r²SCAN run on rhombohedral SmNa2RbI6 (space group R3, No. 146) finished: mean electronic permittivity = 3.30, mean static permittivity = 6.4, mean polar phonon = 17 meV, mean phonon = 10 meV